First-principles data

formula  space group  system  functional  remark  result
Ba3Hf2ZrO9  P-3m1  Bi substituting for Hf, 1 in 6  PBE0  doubtful  theoretical widest gap near the Fermi level 2.038 eV
SiSn  P3m1  Pb substituting for Sn (site 1 of 4), 1 in 16  DD-r²SCANH  -  theoretical widest gap near the Fermi level 0.607 eV; theoretical gap between filled and empty levels 0.607 eV